Calculated properties

Formula & Symmetry & Case & Theory & Remark & Result \\
\hline
cubic InGa$_{7}$Sb$_{8}$ & #216 & mobile electrons & r²SCAN + SOC & The undoped crystal's own electrons and holes change the coefficient by 10 μV/K or more up to 10¹⁸ per cm³ at 600 K and up to 10¹⁹ at 900 K, and the second set's often at heavier doping and lower temperature too. Those values hang on the gap, and on giving electrons and holes the same relaxation time. r2SCAN usually makes a gap too narrow. HSE06 gives these bands a gap of 0.42 eV & (S²σ/τ)_max at room temperature subject to abs(S) ≥ 100 μV/K 8.7 ×10¹⁰ W/(m K² s) \\
orthorhombic CoTaS$_{4}$ & #31 & - & r²SCAN+rVV10 & - & elastic stiffness C11 205 GPa; elastic stiffness C12 37.5 GPa; elastic stiffness C13 13.0 GPa; elastic stiffness C22 139 GPa; elastic stiffness C23 10.6 GPa; elastic stiffness C33 39.7 GPa \\
Fm$\bar{3}$m NaF (100) on a R$\bar{3}$c GaF$_{3}$ (01$\bar{1}$2) substrate & - & - & r²SCAN+rVV10 & - & work of separation W$_{sep}$ 0.19 J/m^2; smallest cross-interface atomic separation 2.48 Å; interface dipole potential step ΔV -0.03 eV \\
monoclinic PrP$_{5}$ & #11 & temperature: 600 K & r2SCAN & - & cubic-to-harmonic force ratio in percent at classical thermal displacements 23; percentage contribution of four-phonon processes to the scattering of heat-carrying phonons 8; percentage of lattice thermal conductivity from wave-like tunnelling 5 \\
monoclinic InGaAlSb$_{2}$As & #9 & - & GW (G0W0@HSE06) & - & computed energy band gap 1.33 eV \\
a-Si$_{0.78}$P$_{0.12}$La$_{0.1}$O$_{2.01}$ & - & - & r²SCAN+rVV10 & a learned potential made the glass & minimum thermal conductivity κ$_{min}$ at room temperature from the Cahill model 0.93 W/mK; Cahill minimum lattice thermal conductivity κ$_{min}$ at high temperature 1.0 W/mK; longitudinal wave velocity 5.14 km/s; transverse elastic wave velocity 3.08 km/s \\
monoclinic Zn$_{2}$Hg$_{2}$Se$_{2}$STe & #6 & - & LDA & - & formation enthalpy -0.40 eV per atom \\
tetragonal Co$_{2}$Mn$_{10}$S$_{7}$ & #115 & gap: HSE06, wavelength: 193, period: 100, width: 30, height: 150 & r²SCAN, with independent particles & - & optical constant n of the film at a wavelength of 193 nm 1.98; imaginary part of the film's refractive index at 193 nm 1.27 \\
monoclinic Ba$_{2}$YAg$_{5}$S$_{6}$ & #12 & temperature: 300 K & r2SCAN & - & cutoff frequency for 50% of the phonon heat transport 35 cm⁻¹; cutoff frequency for 90% of the phonon heat transport 137 cm⁻¹ \\
orthorhombic LaAg$_{6}$Sn$_{6}$ & #71 & - & r2SCAN & - & abs. cross section per particle volume (small sphere in water, 400–700 nm) 13 μm²/μm³; abs. cross section per particle volume (small sphere in water, 700–1350 nm) 3.6 μm²/μm³ \\
orthorhombic Mg$_{6}$Pd$_{5}$Pt & #65 & - & r2SCAN & elastically unstable & ρ 7.72 g/cm^3 \\
Rh4Pt2Sn2B & I4/mmm & - & r2SCAN & - & elastic stiffness C11 317 GPa; elastic stiffness C12 153 GPa; elastic stiffness C13 173 GPa; elastic stiffness C33 320 GPa; elastic stiffness C44 63.5 GPa; elastic stiffness C66 71.0 GPa \\
BaRhBiSb & Cmcm & - & r²SCAN+rVV10 & - & formation enthalpy -0.76 eV per atom \\
Cu5FeSc2Ga3AlO13 & P3m1 & - & r²SCAN+U & - & shear modulus of elasticity 55 GPa; elastic modulus 148 GPa \\
triclinic Fe$_{3}$(O$_{2}$)$_{4}$(PO$_{4}$)$_{2}$ & #2 & - & r²SCAN+U+rVV10 & - & convex hull distance ΔE$_{hull}$ 191 meV atom⁻¹; ρ 2.81 g/cm^3 \\
monoclinic Pb$_{5}$S$_{2}$I$_{6}$ & #12 & - & r²SCAN+rVV10 & - & K/μ 1.92; longitudinal sound velocity 2.36 km/s; transverse elastic wave velocity v$_{t}$ 1.31 km/s; Debye sound velocity v$_{D}$ 1.46 km/s; Θ$_{D}$ 132 K; minimum lattice contribution to the thermal conductivity 0.26 W/mK \\
tetragonal Ca$_{2}$CoC & #122 & - & r2SCAN & - & calcium electric field gradient (V$_{zz}$) -7.44 ×10²¹ V/m²; calcium electric field gradient (EFG) asymmetry parameter 0.03; absolute value of eQV_zz/h at the calcium nucleus 7.34 MHz; maximum calcium nuclear quadrupole resonance (NQR) frequency 1.57 MHz; cobalt electric field gradient (V$_{zz}$) -8.62 ×10²¹ V/m²; cobalt electric field gradient (EFG) asymmetry parameter 0.04 \\
monoclinic Rb$_{2}$Ra$_{2}$O$_{3}$ & #12 & - & r²SCAN+rVV10 shifted to the HSE06 gap & - & refractive index extrapolated to infinite wavelength 1.94; ion-clamped dielectric constant 3.75; real refractive index (589 nm) 2.10; double refraction at long wavelengths 0.207; birefringence Δn at 589 nm 0.267; direct absorption onset at α = 1 μm⁻¹ 2.31 eV \\
orthorhombic Sc$_{2}$IrPdGa$_{4}$ & #38 & - & r2SCAN & - & elastic stiffness C44 32.0 GPa; elastic stiffness C55 64.6 GPa; elastic stiffness C66 82.6 GPa \\
monoclinic Pt$_{4}$B$_{3}$ & #15 & - & r2SCAN & - & imaginary dielectric function ε$_{2}$ (interband only) at 0.5 eV 78; imaginary dielectric function ε$_{2}$ (interband only) at 0.75 eV 43; imaginary dielectric function ε$_{2}$ (interband only) at 1 eV 31; imaginary dielectric function ε$_{2}$ (interband only) at 1.25 eV 27; imaginary dielectric function ε$_{2}$ (interband only) at 1.5 eV 28; imaginary dielectric function ε$_{2}$ (interband only) at 2 eV 21 \\
orthorhombic Nb$_{5}$In & #65 & - & r2SCAN & - & unscreened free-carrier plasma energy ħω_p 4.27 eV; minimum unscreened plasma energy over polarizations 3.78 eV; position of the lowest plasmon resonance 19.69 eV; localised surface plasmon Q factor (−ε$_{1}$/ε$_{2}$) for 633 nm light 0.21; solar absorptance α$_{s}$ (opaque) 37 %; light transmittance τ$_{v}$ of a 10 nm layer 19 % \\
tetragonal Cs$_{2}$NiAuBr$_{6}$ & #139 & - & r²SCAN+U+rVV10 & - & effective hole mass parallel to the ab plane 0.31 m0 \\
Im$\bar{3}$m Ta (111) on a Cmmm BiTi$_{8}$O$_{7}$ (010) substrate & - & - & r²SCAN+rVV10 & - & work of separation W$_{sep}$ 2.71 J/m^2; smallest cross-interface atomic separation 2.15 Å; contact potential difference Φ(Ta) − Φ(BiTi$_{8}$O$_{7}$) 0.627 eV \\
VO$_{2}$(M1) & #14 & - & r²SCAN+U & - & mean V on-site force constant 307 N/m; mean O on-site force constant 205 N/m \\